P₂Te₂S₉ (Cc) by r2SCAN+rVV10 shifted to the HSE06 gap -> zero-frequency electronic refractive index 2.97, ε_inf 8.82, optical constant n at 589 nm 3.80, birefringence Δn at long wavelengths 0.369, birefringence value (Δn) at λ = 589 nm 0.679, energy at which direct absorption first reaches 1 per micrometre 2.13 eV
Cs₃Bi₇Se₁₂ (Cm) by r2SCAN+rVV10 shifted to the HSE06 gap -> zero-frequency electronic refractive index 3.35, ε_inf 11.2, optical constant n at 589 nm 4.41, birefringence Δn at long wavelengths 0.247, birefringence value (Δn) at λ = 589 nm 1.096, energy at which direct absorption first reaches 1 per micrometre 1.58 eV
BaZnTeO₅ (C2/c) by r2SCAN shifted to the HSE06 gap -> zero-frequency electronic refractive index 1.88, ε_inf 3.55, optical constant n at 589 nm 1.93, birefringence Δn at long wavelengths 0.056, birefringence value (Δn) at λ = 589 nm 0.060, Abbe number (νd) 29
cubic double perovskite Ba₂CaMoO₆ by r2SCAN shifted to the HSE06 gap -> zero-frequency electronic refractive index 2.14, ε_inf 4.58, optical constant n at 589 nm 2.22, Abbe number (νd) 19, energy at which direct absorption first reaches 1 per micrometre 3.87 eV, calculated excess of the optical onset over the energy gap 0.41 eV
PbMgIn₂Br₆ (R3) by r2SCAN+rVV10 shifted to the HSE06 gap -> zero-frequency electronic refractive index 2.14, ε_inf 4.57, optical constant n at 589 nm 2.25, birefringence Δn at long wavelengths 0.063, birefringence value (Δn) at λ = 589 nm 0.072, Abbe number (νd) 14
BiPaO₄ (I4₁/amd) by r2SCAN shifted to the HSE06 gap -> zero-frequency electronic refractive index 2.41, ε_inf 5.79, optical constant n at 589 nm 2.50, birefringence Δn at long wavelengths 0.032, birefringence value (Δn) at λ = 589 nm 0.037, Abbe number (νd) 20
C₆H₁₆GaNO (P2₁) by r2SCAN+rVV10 shifted to the HSE06 gap -> zero-frequency electronic refractive index 1.58, ε_inf 2.49, optical constant n at 589 nm 1.59, birefringence Δn at long wavelengths 0.039, birefringence value (Δn) at λ = 589 nm 0.042, Abbe number (νd) 60
C₁₇H₁₅N₃S₂ (P1̄) by r2SCAN+rVV10 shifted to the HSE06 gap -> zero-frequency electronic refractive index 1.89, ε_inf 3.58, optical constant n at 589 nm 1.96, birefringence Δn at long wavelengths 0.379, birefringence value (Δn) at λ = 589 nm 0.444, Abbe number (νd) 16
Tl2S3 (Cmc21) by r2SCAN+rVV10 shifted to the HSE06 gap -> zero-frequency electronic refractive index 2.85, ε_inf 8.15, optical constant n at 589 nm 3.30, birefringence Δn at long wavelengths 0.190, birefringence value (Δn) at λ = 589 nm 0.327, energy at which direct absorption first reaches 1 per micrometre 1.64 eV
Cs₂NaLiSe₂ (Ibam) by r2SCAN+rVV10 shifted to the HSE06 gap -> zero-frequency electronic refractive index 2.01, ε_inf 4.05, optical constant n at 589 nm 2.10, birefringence Δn at long wavelengths 0.002, birefringence value (Δn) at λ = 589 nm 0.003, Abbe number (νd) 15
RbSb(CO₃)₂ (C2/c) by r2SCAN shifted to the HSE06 gap -> zero-frequency electronic refractive index 1.68, ε_inf 2.83, optical constant n at 589 nm 1.71, birefringence Δn at long wavelengths 0.099, birefringence value (Δn) at λ = 589 nm 0.102, Abbe number (νd) 38
monoclinic samarium(III) phosphate by r2SCAN shifted to the HSE06 gap -> zero-frequency electronic refractive index 1.78, ε_inf 3.17, optical constant n at 589 nm 1.80, birefringence Δn at long wavelengths 0.050, birefringence value (Δn) at λ = 589 nm 0.053, Abbe number (νd) 68
Rb₂NpSi₃O₉ (P6₃/m) by r2SCAN shifted to the HSE06 gap -> zero-frequency electronic refractive index 1.61, ε_inf 2.59, optical constant n at 589 nm 1.62, birefringence Δn at long wavelengths 0.024, birefringence value (Δn) at λ = 589 nm 0.026, Abbe number (νd) 66
YSc₂AlS₆ (R3) by r2SCAN shifted to the HSE06 gap -> zero-frequency electronic refractive index 2.54, ε_inf 6.44, optical constant n at 589 nm 2.73, birefringence Δn at long wavelengths 0.012, birefringence value (Δn) at λ = 589 nm 0.008, Abbe number (νd) 9.7
Sr₃GdSb₃ (Cc) by r2SCAN+rVV10 shifted to the HSE06 gap -> zero-frequency electronic refractive index 3.31, ε_inf 11.0, optical constant n at 589 nm 4.00, birefringence Δn at long wavelengths 0.055, birefringence value (Δn) at λ = 589 nm 0.209, energy at which direct absorption first reaches 1 per micrometre 1.30 eV
Na₃Ca₂PaTe₆ (C2/m) by r2SCAN+rVV10 shifted to the HSE06 gap -> zero-frequency electronic refractive index 2.48, ε_inf 6.17, optical constant n at 589 nm 2.79, birefringence Δn at long wavelengths 0.080, birefringence value (Δn) at λ = 589 nm 0.130, energy at which direct absorption first reaches 1 per micrometre 2.43 eV
LuOAt (P4/nmm) by r2SCAN shifted to the HSE06 gap with spin–orbit coupling -> zero-frequency electronic refractive index 2.36, ε_inf 5.55, optical constant n at 589 nm 2.49, birefringence Δn at long wavelengths 0.201, birefringence value (Δn) at λ = 589 nm 0.268, Abbe number (νd) 12
C₁₈H₂₀O (P1̄) by r2SCAN+rVV10 shifted to the HSE06 gap -> zero-frequency electronic refractive index 1.77, ε_inf 3.15, optical constant n at 589 nm 1.82, birefringence Δn at long wavelengths 0.149, birefringence value (Δn) at λ = 589 nm 0.163, Abbe number (νd) 20
K3ReH8 (I-42m) by r2SCAN shifted to the HSE06 gap -> zero-frequency electronic refractive index 1.78, ε_inf 3.17, optical constant n at 589 nm 1.82, birefringence Δn at long wavelengths 0.032, birefringence value (Δn) at λ = 589 nm 0.042, Abbe number (νd) 29
SeF (P1) by r2SCAN+rVV10 shifted to the HSE06 gap -> zero-frequency electronic refractive index 2.09, ε_inf 4.35, optical constant n at 589 nm 2.26, birefringence Δn at long wavelengths 0.438, birefringence value (Δn) at λ = 589 nm 0.644, Abbe number (νd) 5.9
PbZrCl₆ (C2/m) by r2SCAN shifted to the HSE06 gap with spin–orbit coupling -> zero-frequency electronic refractive index 2.00, ε_inf 4.02, optical constant n at 589 nm 2.08, birefringence Δn at long wavelengths 0.162, birefringence value (Δn) at λ = 589 nm 0.204, Abbe number (νd) 16
NaLi₂Rh₃O₆ (C2/m) by r2SCAN shifted to the HSE06 gap -> zero-frequency electronic refractive index 2.35, ε_inf 5.52, optical constant n at 589 nm 2.46, birefringence Δn at long wavelengths 0.309, birefringence value (Δn) at λ = 589 nm 0.359, Abbe number (νd) 15
K₂RuCl₂F₄ (C2/m) by r2SCAN shifted to the HSE06 gap -> zero-frequency electronic refractive index 1.61, ε_inf 2.59, optical constant n at 589 nm 1.64, birefringence Δn at long wavelengths 0.180, birefringence value (Δn) at λ = 589 nm 0.209, energy at which direct absorption first reaches 1 per micrometre 3.69 eV
BaCoTaO₅ (C2/c) by r2SCAN+U shifted to the HSE06 gap -> zero-frequency electronic refractive index 2.10, ε_inf 4.42, optical constant n at 589 nm 2.21, birefringence Δn at long wavelengths 0.115, birefringence value (Δn) at λ = 589 nm 0.167, Abbe number (νd) 11